Simulation summary

1. Ni2Mo3O8 [P6_3mc]: r²SCAN+U volume of the unit cell 283.9 Å³, number of atoms in the cell 26